Calculated properties

According to r2SCAN+U, CrNbO4 (space group Pbcn) has a magnitude of e²qQ/h at the Nb site of 29.6 MHz and a frequency of the uppermost Nb NQR line of 4.52 MHz.

According to r2SCAN+U, ReCoSr2O6 (space group R-3, no. 148) has a magnitude of e²qQ/h at the Co site of 100 MHz, a frequency of the uppermost Co NQR line of 21.5 MHz, a Vzz(Re) of -21.0 ×10²¹ V/m², a quadrupole asymmetry parameter for rhenium of 0.00, a magnitude of e²qQ/h at the Re site of 984 MHz and a frequency of the uppermost Re NQR line of 295 MHz.

According to r2SCAN+U, Gd2CuS2O14Te2 (space group P-1, no. 2) has a magnitude of e²qQ/h at the S site of 3.10 MHz and a frequency of the uppermost S NQR line of 1.78 MHz.

At the DFT (r2SCAN) level, BaCuSn2S4 (space group Cmcm) shows a magnitude of e²qQ/h at the Cu site of 14.1 MHz, a frequency of the uppermost Cu NQR line of 7.05 MHz, a Vzz(Sn) of -2.96 ×10²¹ V/m² and a quadrupole asymmetry parameter for tin of 0.46.

At the DFT (r2SCAN) level, RuCaSi (space group P4/nmm, no. 129) shows a magnitude of e²qQ/h at the Ru site of 110 MHz, a frequency of the uppermost Ru NQR line of 33.0 MHz, a Vzz(Si) of 1.15 ×10²¹ V/m² and a quadrupole asymmetry parameter for silicon of 0.00.

According to DFT (r2SCAN), CuPdNi2 (space group P4/mmm, no. 123) has a magnitude of e²qQ/h at the Pd site of 19.4 MHz, a frequency of the uppermost Pd NQR line of 5.83 MHz, a Vzz(Cu) of 1.35 ×10²¹ V/m², a quadrupole asymmetry parameter for copper of 0.00, a magnitude of e²qQ/h at the Cu site of 7.16 MHz and a frequency of the uppermost Cu NQR line of 3.58 MHz.

According to DFT (r2SCAN), BaAg5Ga2 (space group Immm) has a magnitude of e²qQ/h at the Ga site of 23.5 MHz and a frequency of the uppermost Ga NQR line of 13.2 MHz.

At the DFT (r2SCAN) level, PdCu2Zn8 (space group Imm2) shows a magnitude of e²qQ/h at the Cu site of 7.60 MHz and a frequency of the uppermost Cu NQR line of 4.20 MHz.

At the r2SCAN+rVV10 level, Ti3TaS8 (space group R-3m) shows a magnitude of e²qQ/h at the Ta site of 845 MHz and a frequency of the uppermost Ta NQR line of 181 MHz.

At the r2SCAN+rVV10 level, ScHCl (space group R-3m, no. 166) shows a magnitude of e²qQ/h at the H site of 0.0071 MHz, a frequency of the uppermost H NQR line of 0.0053 MHz, a Vzz(Cl) of 0.60 ×10²¹ V/m², a quadrupole asymmetry parameter for chlorine of 0.00, a magnitude of e²qQ/h at the Cl site of 1.18 MHz and a frequency of the uppermost Cl NQR line of 0.589 MHz.

At the DFT (r2SCAN) level, AlZnZr2 (space group Cmmm, no. 65) shows a magnitude of e²qQ/h at the Zn site of 9.69 MHz, a frequency of the uppermost Zn NQR line of 2.90 MHz, a Vzz(Al) of -2.58 ×10²¹ V/m², a quadrupole asymmetry parameter for aluminum of 0.01, a magnitude of e²qQ/h at the Al site of 9.14 MHz and a frequency of the uppermost Al NQR line of 2.74 MHz.

According to r2SCAN+rVV10, BiInMg2 (space group P4/mmm, no. 123) has a magnitude of e²qQ/h at the In site of 136 MHz, a frequency of the uppermost In NQR line of 22.6 MHz, a Vzz(Bi) of -30.5 ×10²¹ V/m², a quadrupole asymmetry parameter for bismuth of 0.00, a magnitude of e²qQ/h at the Bi site of 311 MHz and a frequency of the uppermost Bi NQR line of 51.8 MHz.

At the DFT (r2SCAN) level, MnNbHf2 (space group P4/mmm, no. 123) shows a magnitude of e²qQ/h at the Nb site of 20.9 MHz, a frequency of the uppermost Nb NQR line of 3.48 MHz, a Vzz(Mn) of -1.71 ×10²¹ V/m², a quadrupole asymmetry parameter for manganese of 0.00, a magnitude of e²qQ/h at the Mn site of 13.6 MHz and a frequency of the uppermost Mn NQR line of 4.09 MHz.

At the r2SCAN+U level, VGdF6 (space group Fm-3m, no. 225) shows a magnitude of e²qQ/h at the V site of 10.7 MHz, a frequency of the uppermost V NQR line of 2.29 MHz, a Vzz(F) of 7.57 ×10²¹ V/m² and a quadrupole asymmetry parameter for fluorine of 0.23.

At the DFT (r2SCAN) level, AlMg3Ba (space group P21/m, no. 11) shows a magnitude of e²qQ/h at the Al site of 3.06 MHz and a frequency of the uppermost Al NQR line of 0.836 MHz.

At the DFT (r2SCAN) level, Sc3Pd5Zn (space group P63/mcm) shows a magnitude of e²qQ/h at the Zn site of 0.971 MHz and a frequency of the uppermost Zn NQR line of 0.291 MHz.

According to DFT (r2SCAN), KScSnF6 (space group P3) has a magnitude of e²qQ/h at the Sc site of 21.5 MHz, a frequency of the uppermost Sc NQR line of 4.60 MHz, a Vzz(Sn) of -12.9 ×10²¹ V/m² and a quadrupole asymmetry parameter for tin of 0.00.

According to DFT (r2SCAN), NaGdSe2O8 (space group P-1, no. 2) has a magnitude of e²qQ/h at the Gd site of 466 MHz and a frequency of the uppermost Gd NQR line of 249 MHz.

At the DFT (r2SCAN) level, GaV (space group P4/mmm, no. 123) shows a magnitude of e²qQ/h at the Ga site of 28.4 MHz and a frequency of the uppermost Ga NQR line of 14.2 MHz.

According to r2SCAN+U+rVV10, InMnIBr4 (space group C2/m, no. 12) has a magnitude of e²qQ/h at the In site of 203 MHz, a frequency of the uppermost In NQR line of 32.8 MHz, a Vzz(I) of -29.6 ×10²¹ V/m², a quadrupole asymmetry parameter for iodine of 0.25, a magnitude of e²qQ/h at the I site of 492 MHz and a frequency of the uppermost I NQR line of 146 MHz.

At the DFT (r2SCAN) level, CaAuZnSi2 (space group I-4m2) shows a magnitude of e²qQ/h at the Zn site of 9.88 MHz and a frequency of the uppermost Zn NQR line of 2.96 MHz.

According to DFT (r2SCAN), GaAuCu (space group P42/mmc, no. 131) has a magnitude of e²qQ/h at the Ga site of 65.0 MHz and a frequency of the uppermost Ga NQR line of 32.8 MHz.

According to DFT (r2SCAN), PdNaRb2F6 (space group I4/mmm, no. 139) has a magnitude of e²qQ/h at the Na site of 1.83 MHz and a frequency of the uppermost Na NQR line of 0.915 MHz.

At the r2SCAN+U+rVV10 level, AcMnCsBr6 (space group P-31c, no. 163) shows a magnitude of e²qQ/h at the Mn site of 4.68 MHz, a frequency of the uppermost Mn NQR line of 1.40 MHz, a Vzz(Ac) of 8.90 ×10²¹ V/m², a quadrupole asymmetry parameter for actinium of 0.00, a Vzz(Br) of 9.40 ×10²¹ V/m² and a quadrupole asymmetry parameter for bromine of 0.90.